Computed values

According to r2SCAN+SOC, Ni5Al in C2/m, monoclinic has a spin magnetization of 0.40 T.